DFT results

[DFT-PBEsol] ZnTa4B [P4/mcc], compare: mixture: V_PBEsol = 14.80 A^3/atom, PBEsol formation energy = -0.327 eV/atom